Calculated properties

r2SCAN run on Ba2NdCu2NbO8 in P4/mmm, #123 finished: volume of the unit cell = 188.0 Å³, number of atoms in the cell = 14
PET-OMAD-S (machine-learned potential) run on K2AgBi in Cmcm, #63 finished: cell volume = 552.4 Å³, number of formula units Z = 4
BEEF-vdW run on monoclinic cupric oxide in C2/c, #15 finished: unit cell volume (Z = 4) = 91.76 Å³, volume per atom = 11.47 Å³
r2SCAN run on Pd2Co3Si10 in R-3m, #166 finished: unit cell volume (hexagonal axes, 45 atoms) = 618.6 Å³
r2SCAN run on Au4Tl2Si in C2/m finished: unit cell volume (28 atoms) = 631.7 Å³
optPBE-vdW run on TaWN in P4/nmm, #129 finished: cell volume = 76.42 Å³, number of formula units Z = 2, volume per atom = 12.74 Å³
LAK run on Pt2NCl in P-4m2, #115 finished: volume of the conventional unit cell = 66.06 Å³, number of formula units Z = 1
PBEsol run on NbMoCSi in P3m1, #156 finished: unit-cell volume (4 atoms) = 51.73 Å³, volume per atom = 12.93 Å³
PBEsol run on InAuSb2 in P3m1, #156 finished: unit cell volume = 123.9 Å³, number of atoms in the cell = 4
LDA run on HfTaNbC3 in I4mm, #107 finished: volume of the conventional unit cell = 134.9 Å³, number of atoms in the cell = 12
HSE06 run on alpha-aluminum oxide in R-3c, #167 finished: cell volume (hexagonal axes) = 254.1 Å³, number of atoms in the cell = 30
MS-PBEl run on V4N in Pm-3m finished: volume of the unit cell = 60.24 Å³, number of atoms in the cell = 5
MACE-MPA-0 (machine-learned potential) run on Zn7S2Te5 in R3m finished: unit cell volume (hexagonal axes, Z = 3) = 1136 Å³
r2SCAN run on Ta3Ir6CuAu2 in Immm finished: conventional cell volume (24 atoms) = 365.5 Å³, volume per atom = 15.23 Å³
PBEsol run on La2Y4Au4ZnAgIn6 in Imm2, #44 finished: unit cell volume (Z = 2) = 825.5 Å³, volume per atom = 22.93 Å³
r2SCAN+U run on CsMnVO4 in P1, #1 finished: unit-cell volume (Z = 2) = 292.3 Å³
CHGNet 0.3.0 (machine-learned potential) run on AlGa3O6 in R3 finished: cell volume (hexagonal axes) = 290.5 Å³, number of formula units Z = 3
PBEsol run on CaPb2SnTe4 in P4/mmm, #123 finished: volume of the conventional unit cell (8 atoms) = 260.3 Å³
r2SCAN run on Ta2W2Ir in I4/mmm finished: volume of the conventional unit cell (Z = 2) = 163.9 Å³
r2SCAN run on Y6CoBi2 in P-62m finished: unit cell volume (9 atoms) = 253.0 Å³
PBE+U run on CsFeAlF6 in Imma finished: volume of the conventional unit cell = 557.6 Å³, number of formula units Z = 4, volume per atom = 15.49 Å³
r2SCAN run on Cs2RbWCl6 in Fm-3m, #225 finished: cell volume = 1314 Å³, number of atoms in the cell = 40, volume per atom = 32.85 Å³
MACE-MPA-0 (machine-learned potential) run on ZnBC in P-6m2, #187 finished: unit cell volume = 34.61 Å³, number of atoms in the cell = 3
PBEsol run on B3AlNAs2P in Amm2 finished: volume of the conventional unit cell (16 atoms) = 201.5 Å³